Calculated properties

formula, symmetry, case, theory, electron mobility at 600 K (AMSET) [cm²/(V s)], electron mobility μ_e at 600 K along the second-highest-mobility axis (AMSET) [cm²/(V s)], relative contribution of polar optical phonons to electron scattering in the pure crystal at 600 K [%], "1/τ_POP (electrons, pure crystal, 600 K) [per ps]", electron mobility at n = 10¹⁹ cm⁻³ and 600 K (AMSET) [cm²/(V s)], n-type electrical conductivity from AMSET at a carrier density of 10¹⁹ cm⁻³ and T = 600 K [S/cm]
RbNbSe₃, #19, "temperature: 600, bands: hse06, carriers: electrons, doping: 19", "AMSET without the carriers' screening of phonons (r2SCAN's bands fitted to HSE06's, with spin-orbit coupling)", 3, 1, 95, 426.0, 3, 5